Computed values

formula & space group & theory & cell volume [Å³] & number of atoms in the cell \\
\hline
monoclinic NaBiO$_2$ & C2/c & GGA-PBE & 258.5 & 16 \\